Simulation summary

PtRh3La2As4 in P-4m2, no. 115 was studied in r2SCAN meta-GGA, where its electrons per atom (filled shells, Pt 5d) equals 8.9, its band centre from the Fermi level (filled shells, Pt 5d) equals -3.75 eV, its electrons per atom (filled shells, As 4s) equals 1.5, its band centre from the Fermi level (filled shells, As 4s) equals -11.88 eV, its electrons per atom (filled shells, As 4p) equals 3.4 and its band centre from the Fermi level (filled shells, As 4p) equals -4.23 eV.
Ga10PtSr3O20 in C2/m, no. 12 was studied in r2SCAN meta-GGA, where its electrons per atom (filled shells, O 2p) equals 5.0 and its band centre from the valence band top (filled shells, O 2p) equals -3.01 eV.
Within r2SCAN meta-GGA, AlZn4Au3Ca2 in P-4m2, no. 115 is found to have an electrons per atom (filled shells, Au 5d) of 9.8, a band centre from the Fermi level (filled shells, Au 5d) of -5.06 eV, an electrons per atom (filled shells, Zn 3d) of 10, a band centre from the Fermi level (filled shells, Zn 3d) of -7.60 eV, an electrons per atom (filled shells, Al 3p) of 3.1 and a band centre from the Fermi level (filled shells, Al 3p) of -2.95 eV.
Sn4Ga3AuSr2 in P-4m2, no. 115 was studied in r2SCAN meta-GGA, where its electrons per atom (filled shells, Au 5d) equals 9.7, its band centre from the Fermi level (filled shells, Au 5d) equals -4.90 eV, its electrons per atom (filled shells, Ga 4s) equals 1.2, its band centre from the Fermi level (filled shells, Ga 4s) equals -6.60 eV, its electrons per atom (filled shells, Ga 4p) equals 2.3 and its band centre from the Fermi level (filled shells, Ga 4p) equals -3.71 eV.
C12H30N8O6Pt in P-1, no. 2 was studied in r2SCAN+rVV10, where its electrons per atom (filled shells, Pt 5d) equals 8.5, its band centre from the valence band top (filled shells, Pt 5d) equals -1.72 eV, its electrons per atom (filled shells, C 2p) equals 2.5, its band centre from the valence band top (filled shells, C 2p) equals -6.32 eV, its electrons per atom (filled shells, O 2p) equals 4.9 and its band centre from the valence band top (filled shells, O 2p) equals -4.63 eV.
GaRu5Zr2B2 in P4/mbm, no. 127 was studied in r2SCAN meta-GGA, where its electrons per atom (filled shells, Ga 4p) equals 2.2, its band centre from the Fermi level (filled shells, Ga 4p) equals -3.15 eV, its electrons per atom (filled shells, B 2p) equals 2.4 and its band centre from the Fermi level (filled shells, B 2p) equals -3.98 eV.
Within r2SCAN+rVV10, Ba4MnAs4 in P42/nmc is found to have an electrons per atom (filled shells, Ba 5p) of 6.0, a band centre from the Fermi level (filled shells, Ba 5p) of -13.18 eV, an electrons per atom (filled shells, Mn 3d) of 5.5, a band centre from the Fermi level (filled shells, Mn 3d) of -2.82 eV, an electrons per atom (filled shells, As 4s) of 1.8 and a band centre from the Fermi level (filled shells, As 4s) of -9.52 eV.
Within r2SCAN meta-GGA, FrSeF6 in R-3m, no. 166 is found to have an electrons per atom (filled shells, Se 4p) of 1.4, a band centre from the valence band top (filled shells, Se 4p) of -7.83 eV, an electrons per atom (filled shells, F 2p) of 5.4 and a band centre from the valence band top (filled shells, F 2p) of -4.36 eV.
Sn6Pd2Ni in P21/c, no. 14 was studied in r2SCAN meta-GGA, where its electrons per atom (filled shells, Ni 3d) equals 9.0, its band centre from the Fermi level (filled shells, Ni 3d) equals -2.13 eV, its electrons per atom (filled shells, Pd 4d) equals 9.3, its band centre from the Fermi level (filled shells, Pd 4d) equals -3.55 eV, its electrons per atom (filled shells, Sn 5s) equals 1.5 and its band centre from the Fermi level (filled shells, Sn 5s) equals -7.13 eV.
Co5CrO12 in P-1 was studied in r2SCAN+U+rVV10, where its electrons per atom (filled shells, Co 3d) equals 6.9, its band centre from the valence band top (filled shells, Co 3d) equals -3.73 eV, its electrons per atom (filled shells, Cr 3d) equals 3.9, its band centre from the valence band top (filled shells, Cr 3d) equals -3.07 eV, its electrons per atom (filled shells, O 2p) equals 4.8 and its band centre from the valence band top (filled shells, O 2p) equals -3.16 eV.
Within r2SCAN meta-GGA, ThCr2Si2-type Co2PrSi2 is found to have an electrons per atom (filled shells, Pr 5d) of 2.4, a band centre from the Fermi level (filled shells, Pr 5d) of -2.79 eV, an electrons per atom (filled shells, Co 3d) of 8.0, a band centre from the Fermi level (filled shells, Co 3d) of -2.04 eV, an electrons per atom (filled shells, Si 3p) of 2.9 and a band centre from the Fermi level (filled shells, Si 3p) of -3.33 eV.
SrAg2Al in P63/mmc was studied in r2SCAN meta-GGA, where its electrons per atom (filled shells, Ag 4d) equals 9.8, its band centre from the Fermi level (filled shells, Ag 4d) equals -5.30 eV, its electrons per atom (filled shells, Al 3p) equals 3.0 and its band centre from the Fermi level (filled shells, Al 3p) equals -2.19 eV.
Within r2SCAN+rVV10, SbSCl in Pnma, no. 62 is found to have an electrons per atom (filled shells, Sb 5s) of 1.9, a band centre from the valence band top (filled shells, Sb 5s) of -7.72 eV, an electrons per atom (filled shells, Sb 5p) of 2.2, an electrons per atom (filled shells, S 3p) of 4.5, a band centre from the valence band top (filled shells, S 3p) of -2.60 eV and an electrons per atom (filled shells, Cl 3p) of 5.5.
Au4Al in P213 was studied in r2SCAN meta-GGA, where its electrons per atom (filled shells, Au 5d) equals 9.7, its band centre from the Fermi level (filled shells, Au 5d) equals -4.71 eV, its electrons per atom (filled shells, Al 3p) equals 2.6 and its band centre from the Fermi level (filled shells, Al 3p) equals -4.36 eV.
Cu2Pt3La in P6/mmm, no. 191 was studied in r2SCAN meta-GGA, where its electrons per atom (filled shells, Cu 3d) equals 9.7 and its band centre from the Fermi level (filled shells, Cu 3d) equals -2.89 eV.
Within r2SCAN+rVV10, PdBaAs in P63/mmc, no. 194 is found to have an electrons per atom (filled shells, As 4p) of 4.3 and a band centre from the Fermi level (filled shells, As 4p) of -2.24 eV.
Within r2SCAN meta-GGA, LaFe2AsN in Cmcm is found to have an electrons per atom (filled shells, La 5d) of 1.8, a band centre from the Fermi level (filled shells, La 5d) of -3.43 eV, an electrons per atom (filled shells, La 4f) of 0.2, a band centre from the Fermi level (filled shells, La 4f) of -2.54 eV, an electrons per atom (filled shells, Fe 3d) of 6.6 and a band centre from the Fermi level (filled shells, Fe 3d) of -3.29 eV.
MnTl2Cl4 in P21/m, no. 11 was studied in r2SCAN+U+rVV10, where its electrons per atom (filled shells, Tl 6s) equals 2.0, its band centre from the valence band top (filled shells, Tl 6s) equals -3.16 eV, its electrons per atom (filled shells, Tl 6p) equals 0.7, its electrons per atom (filled shells, Mn 3d) equals 5.2, its band centre from the valence band top (filled shells, Mn 3d) equals -2.48 eV and its electrons per atom (filled shells, Cl 3p) equals 5.5.
ScHf2Ir3 in P4/mmm was studied in r2SCAN meta-GGA, where its electrons per atom (filled shells, Sc 3d) equals 1.8, its band centre from the Fermi level (filled shells, Sc 3d) equals -3.12 eV, its electrons per atom (filled shells, Hf 5d) equals 3.0, its band centre from the Fermi level (filled shells, Hf 5d) equals -3.74 eV, its electrons per atom (filled shells, Ir 5d) equals 8.0 and its band centre from the Fermi level (filled shells, Ir 5d) equals -3.56 eV.
Within r2SCAN+rVV10, CuNaBr4 in P21/c, no. 14 is found to have an electrons per atom (filled shells, Cu 3d) of 9.4, a band centre from the valence band top (filled shells, Cu 3d) of -2.82 eV, an electrons per atom (filled shells, Br 4p) of 5.4 and a band centre from the valence band top (filled shells, Br 4p) of -1.79 eV.
Rb2GeSi3O9 in P63/m, no. 176 was studied in r2SCAN meta-GGA, where its electrons per atom (filled shells, Si 3p) equals 0.9, its band centre from the valence band top (filled shells, Si 3p) equals -4.66 eV, its electrons per atom (filled shells, O 2p) equals 5.2 and its band centre from the valence band top (filled shells, O 2p) equals -2.77 eV.
Within r2SCAN meta-GGA, Mg2AlSi2 in P-1 is found to have an electrons per atom (filled shells, Al 3p) of 2.3, a band centre from the Fermi level (filled shells, Al 3p) of -5.01 eV, an electrons per atom (filled shells, Si 3p) of 3.6 and a band centre from the Fermi level (filled shells, Si 3p) of -3.69 eV.
Within r2SCAN meta-GGA, SrLa2Mn6Ge6 in I4/mmm is found to have an electrons per atom (filled shells, Ge 4s) of 1.5, a band centre from the Fermi level (filled shells, Ge 4s) of -9.00 eV, an electrons per atom (filled shells, Ge 4p) of 3.4 and a band centre from the Fermi level (filled shells, Ge 4p) of -2.91 eV.
Ag3PdBa2 in Fmmm, no. 69 was studied in r2SCAN meta-GGA, where its electrons per atom (filled shells, Ba 5p) equals 6.0, its band centre from the Fermi level (filled shells, Ba 5p) equals -13.90 eV, its electrons per atom (filled shells, Pd 4d) equals 9.7, its band centre from the Fermi level (filled shells, Pd 4d) equals -2.10 eV, its electrons per atom (filled shells, Ag 4d) equals 9.9 and its band centre from the Fermi level (filled shells, Ag 4d) equals -4.78 eV.
AgMn(SeO4)2 in P-1 was studied in r2SCAN meta-GGA, where its electrons per atom (filled shells, O 2p) equals 4.9 and its band centre from the valence band top (filled shells, O 2p) equals -3.68 eV.
Zn3Pd4Sc in R-3m, no. 166 was studied in r2SCAN meta-GGA, where its electrons per atom (filled shells, Sc 3d) equals 1.8, its band centre from the Fermi level (filled shells, Sc 3d) equals -2.98 eV, its electrons per atom (filled shells, Pd 4d) equals 9.5, its band centre from the Fermi level (filled shells, Pd 4d) equals -3.43 eV, its electrons per atom (filled shells, Zn 3d) equals 10 and its band centre from the Fermi level (filled shells, Zn 3d) equals -7.42 eV.
Within r2SCAN meta-GGA, RuK2Cl2F4 in C2/m, no. 12 is found to have an electrons per atom (filled shells, K 3p) of 6.0, a band centre from the valence band top (filled shells, K 3p) of -12.21 eV, an electrons per atom (filled shells, Ru 4d) of 5.8, a band centre from the valence band top (filled shells, Ru 4d) of -3.76 eV, an electrons per atom (filled shells, Cl 3p) of 5.5 and a band centre from the valence band top (filled shells, Cl 3p) of -2.74 eV.
Cs2MnZrSe4 in Fddd was studied in r2SCAN+rVV10, where its electrons per atom (filled shells, Cs 5p) equals 6.0, its band centre from the valence band top (filled shells, Cs 5p) equals -8.12 eV, its electrons per atom (filled shells, Mn 3d) equals 5.4, its band centre from the valence band top (filled shells, Mn 3d) equals -2.63 eV, its electrons per atom (filled shells, Zr 4d) equals 2.9 and its electrons per atom (filled shells, Se 4p) equals 4.8.
In3Au2RhGd3 in P-62m, no. 189 was studied in r2SCAN meta-GGA, where its electrons per atom (filled shells, Au 5d) equals 9.5, its band centre from the Fermi level (filled shells, Au 5d) equals -5.12 eV, its electrons per atom (filled shells, In 5s) equals 1.1, its band centre from the Fermi level (filled shells, In 5s) equals -5.81 eV, its electrons per atom (filled shells, In 5p) equals 2.2 and its band centre from the Fermi level (filled shells, In 5p) equals -2.46 eV.
Within r2SCAN meta-GGA, CaLa5Mg4 in P4/mmm is found to have an electrons per atom (filled shells, La 5d) of 2.7, a band centre from the Fermi level (filled shells, La 5d) of -1.01 eV, an electrons per atom (filled shells, La 4f) of 0.1 and a band centre from the Fermi level (filled shells, La 4f) of -0.59 eV.
Within r2SCAN+U, Ce4Pu3O12 in P-1 is found to have an electrons per atom (filled shells, Ce 5d) of 1.2, a band centre from the Fermi level (filled shells, Ce 5d) of -4.62 eV, an electrons per atom (filled shells, Ce 4f) of 1.1, a band centre from the Fermi level (filled shells, Ce 4f) of -0.91 eV, an electrons per atom (filled shells, Pu 6d) of 1.3 and a band centre from the Fermi level (filled shells, Pu 6d) of -4.79 eV.
ZnGdPO in R-3m, no. 166 was studied in r2SCAN meta-GGA, where its electrons per atom (filled shells, P 3p) equals 4.5, its band centre from the valence band top (filled shells, P 3p) equals -2.90 eV, its electrons per atom (filled shells, O 2p) equals 4.9 and its band centre from the valence band top (filled shells, O 2p) equals -4.31 eV.